Simulation summary

Crystal & Functional & Remark & Result \\
\hline
Si$_3$N$_4$ (11-20) [P6$_3$/m] on top of GeO$_2$ (100) [P4$_2$/mnm] & r2SCAN+rVV10 with HSE06 band edges & - & valence-band offset (Si$_3$N$_4$ minus GeO$_2$) 0.168 eV; conduction-band offset (Si$_3$N$_4$ minus GeO$_2$) 2.21 eV \\
MgBr$_2$ (0001) [P-3m1] on top of K$_2$HgO$_2$ (110) [I4/mmm], coincidence cell 2 & r2SCAN+rVV10 with HSE06 band edges & - & valence-band offset (MgBr$_2$ minus K$_2$HgO$_2$) -2.83 eV; conduction-band offset (MgBr$_2$ minus K$_2$HgO$_2$) -0.659 eV \\
MgO (100) [Fm-3m] on top of Bi$_2$Te$_2$S (0001) [R-3m] & r2SCAN+rVV10 with HSE06 band edges & - & valence-band offset (MgO minus Bi$_2$Te$_2$S) -1.01 eV; conduction-band offset (MgO minus Bi$_2$Te$_2$S) 5.45 eV \\
I-42d ZnSiAs2(110) on I-42d MgGeP2(110) & r2SCAN+rVV10 & not checked against measurements & valence-band offset (ZnSiAs$_2$ minus MgGeP$_2$) 0.65 eV; conduction-band offset (ZnSiAs$_2$ minus MgGeP$_2$) 0.29 eV \\
Bi$_2$Se$_3$ (0001) [R-3m] on top of KH (110) [Fm-3m] & r2SCAN+rVV10 with HSE06 band edges & - & valence-band offset (Bi$_2$Se$_3$ minus KH) -0.19 eV \\
Fm-3m NaCl(110) on Fdd2 Sr3As4(010), fit 2 & r2SCAN+rVV10 with HSE06 band edges & - & valence-band offset (NaCl minus Sr$_3$As$_4$) -4.13 eV; conduction-band offset (NaCl minus Sr$_3$As$_4$) 1.42 eV \\
SeO$_2$ (100) [P4$_2$/mbc] on top of BaBr$_2$ (001) [Pnma] & r2SCAN+rVV10 with HSE06 band edges & - & valence-band offset (SeO$_2$ minus BaBr$_2$) -1.68 eV; conduction-band offset (SeO$_2$ minus BaBr$_2$) -1.86 eV \\
R-3m Th3N4(01-15) on Pnnm FeP2(001) & r2SCAN+rVV10 with HSE06 band edges & - & valence-band offset (Th$_3$N$_4$ minus FeP$_2$) 0.22 eV; conduction-band offset (Th$_3$N$_4$ minus FeP$_2$) 0.84 eV \\
Fddd Sc2Te3(001) on Pm-3m SrZrO3(110) & r2SCAN+rVV10 with HSE06 band edges & - & valence-band offset (Sc$_2$Te$_3$ minus SrZrO$_3$) 3.97 eV; conduction-band offset (Sc$_2$Te$_3$ minus SrZrO$_3$) -0.554 eV \\
Fm-3m PbS(100) on Pnma BaCu2Se2(100), fit 2 & r2SCAN+rVV10 with HSE06 band edges & - & valence-band offset (PbS minus BaCu$_2$Se$_2$) 0.180 eV; conduction-band offset (PbS minus BaCu$_2$Se$_2$) -1.07 eV \\
R-3m RbDyS2(0001) on C2/c Y2SiO5(10-1) & r2SCAN+rVV10 with HSE06 band edges & 4f levels left out & valence-band offset (RbDyS$_2$ minus Y$_2$SiO$_5$) 2.97 eV; conduction-band offset (RbDyS$_2$ minus Y$_2$SiO$_5$) -0.455 eV \\
BeSe (100) [F-43m] on top of SrO (100) [Fm-3m] & r2SCAN+rVV10 with HSE06 band edges & - & valence-band offset (BeSe minus SrO) 2.00 eV; conduction-band offset (BeSe minus SrO) 0.556 eV \\
Ge$_2$ON$_2$ (010) [Cmc2$_1$] on top of PbSe (100) [Fm-3m] & r2SCAN+rVV10 with HSE06 band edges & - & valence-band offset (Ge$_2$ON$_2$ minus PbSe) -2.05 eV \\
R-3m Ca2PI(0001) on P-3m1 HfS2(0001) & r2SCAN+rVV10 with HSE06 band edges & - & valence-band offset (Ca$_2$PI minus HfS$_2$) 1.24 eV; conduction-band offset (Ca$_2$PI minus HfS$_2$) 1.72 eV \\
P4/nmm SnO(001) on Fm-3m LiF(100) & r2SCAN+rVV10 with HSE06 band edges & - & valence-band offset (SnO minus LiF) 5.23 eV; conduction-band offset (SnO minus LiF) -6.38 eV \\
Na$_2$S (111) [Fm-3m] on top of CuInS$_2$ (110) [I-42d], coincidence cell 2 & r2SCAN+rVV10 with HSE06 band edges & - & valence-band offset (Na$_2$S minus CuInS$_2$) -1.04 eV; conduction-band offset (Na$_2$S minus CuInS$_2$) 1.36 eV \\